Simulation summary

## neptunium nitride (Np$_{2}$N$_{3}$) (space group Ia$\bar{3}$)
r²SCAN results
states at Fermi level with spin-orbit coupling: 0.38 per eV per atom

## Mg-Ti-Ir-Ga compound MgTiIrGa (space group F$\bar{4}$3m)
PBEsol results
electron effective mass: 0.89 m_e

## NaTlO2 (space group R-3m)
r²SCAN + spin-orbit coupling results
remark: The undoped crystal's own electrons and holes change the coefficient by 10 μV/K or more up to 10¹⁹ per cm³ at 900 K, and the second set's often at heavier doping and lower temperature too. Those values hang on the gap, and on giving electrons and holes the same relaxation time. r2SCAN usually makes a gap too narrow. HSE06 gives these bands a gap of 1.80 eV
undoped conductivity over relaxation time (a, 600 K): 0.00056 ×10¹⁸ per Ω m s
undoped conductivity over relaxation time (a, 900 K): 0.031 ×10¹⁸ per Ω m s
undoped conductivity over relaxation time (c, 600 K): 0.00047 ×10¹⁸ per Ω m s
undoped conductivity over relaxation time (c, 900 K): 0.026 ×10¹⁸ per Ω m s

## barium yttrium silver selenide (BaYAgSe$_{3}$) (space group Cmcm), barium vacancy
r²SCAN+rVV10 with HSE06 band edges results
remark: further charges may be stable
transition level above valence band (-1/-2): 0.19 eV
transition level below conduction band (-1/-2): 1.88 eV

## ScZrPt4Si2 (space group Amm2)
r²SCAN results
nearest neighbours (Pt–Si): 2.42 Å
nearest neighbours (Sc–Si): 2.75 Å
nearest neighbours (Zr–Si): 2.75 Å

## V2W7 (space group P-3m1)
HSE06 results
remark: doubtful: it includes the strain energy of another functional's geometry
formation energy: -0.1 eV/atom

## NpCs$_{2}$Cl$_{4}$F$_{2}$ (space group C2/m)
r²SCAN+rVV10 results
electron density of states mass: 13 m_e
effective density of conduction states at 300 K: 1.2e+21 per cm³
distance to the next conduction band of its spin: 0.00 eV
distance to the conduction bottom of the other spin: 0.34 eV
hole density of states mass: 22 m_e
effective density of valence states at 300 K: 2.6e+21 per cm³

## zinc indium sulfide (Zn$_{5}$In$_{2}$S$_{8}$) (space group I$\bar{4}$m2)
HSE06 results
lattice thermal conductivity along a at 300 K by the Boltzmann equation in HSE06: 9.82 W/(m K)
lattice thermal conductivity along b at 300 K by the Boltzmann equation in HSE06: 9.82 W/(m K)
lattice thermal conductivity along c at 300 K by the Boltzmann equation in HSE06: 10.51 W/(m K)
free path beyond which half of the heat is carried at 300 K by the Boltzmann equation in HSE06: 165.2 nm
mean lattice thermal conductivity with one isotope of each element at 300 K by the Boltzmann equation in HSE06: 10.23 W/(m K)
share of the heat-carrying phonons' scattering that is by four-phonon collisions at 300 K by the Boltzmann equation in HSE06: 9.9 %

## Mn-Fe-Ga compound Mn$_{14}$FeGa (space group Cmmm)
r²SCAN results
magnetic moment: 0.5 μB/atom

## P-4m2 InGaAs2(100) [zincblende (110)] on I-42d AgInSe2(110)
r²SCAN+rVV10 with dielectric-dependent hybrid r²SCAN band edges results
remark: not checked against measurements
valence offset (film less substrate): 0.58 eV
conduction offset (film less substrate): 0.13 eV

## Fd-3m TiW(100) [bcc (100)] on P4mm BaTiO3(100)
r²SCAN+rVV10 results
shortest distance across: 1.91 Å
interface dipole: -0.52 eV

## Ti-Rh-Zn-In compound TiRh$_{4}$Zn$_{2}$In (space group P4/mmm)
r²SCAN results
remark: metallic, and in good metals electrons carry most of the heat
bulk over shear modulus: 2.30
longitudinal sound speed: 5.51 km/s
transverse sound speed: 2.89 km/s
mean sound speed: 3.23 km/s
Debye temperature: 396 K
minimum lattice thermal conductivity: 1.1 W/(m K)

## rhodium iridium chloride (RhIrCl$_{6}$) (space group C2)
r²SCAN+rVV10 results
hole mass (at 13° from [10−1]): 2.2 m_e
hole mass (along b): 3.1 m_e
hole mass (at 14° from [101]): 3.9 m_e

## V-Mo-Al compound VMo$_{2}$Al (space group Ama2)
r²SCAN results
interband ε2 (3 eV): 24
interband ε2 (5 eV): 11

## AcCrTeO6 (space group P312)
r²SCAN+U results
electron density of states mass: 0.63 m_e
effective density of conduction states at 300 K: 1.3e+19 per cm³
distance to the next conduction band of its spin: 0.70 eV
hole mass: 16 m_e
hole density of states mass: 11 m_e
effective density of valence states at 300 K: 9.3e+20 per cm³

## SrSF (space group Cmce), fluorine vacancy, defect formation energy minimized over growth conditions
r²SCAN with HSE06 band edges results
formation energy with Fermi level at valence band top (charge +1): 1.62 eV
formation energy with Fermi level at valence band top (charge -1): 2.49 eV
formation energy with Fermi level at valence band top (charge -2): 4.58 eV
formation energy with Fermi level at valence band top (charge -3): 6.98 eV